Simulation summary

[DFT (r2SCAN)] Ru3Co2Rh3 (Pmm2, #25), 7.5 GPa: density of electronic states g(E) within roughly 0.2 eV on either side of the Fermi level = 1.024 states/eV per atom, spin polarization P close to the Fermi level = 4.97 %, largest on-site spin moment = 1.809 μ_B
[OFR2] V3Ru2Ir (C2/m, #12), fixed V3Co2Ir cell: density of electronic states g(E) within roughly 0.2 eV on either side of the Fermi level = 1.126 states/eV per atom
[HSE12s+SOC] InAl3 (C2/m, #12): density of electronic states g(E) within roughly 0.2 eV on either side of the Fermi level = 0.357 states/eV per atom, average electron speed at the Fermi level = 13.46 10⁵ m/s
[WC] Mg3Ga (Pm-3m, #221): density of electronic states g(E) within roughly 0.2 eV on either side of the Fermi level = 0.388 states/eV per atom, average electron speed at the Fermi level = 10.29 10⁵ m/s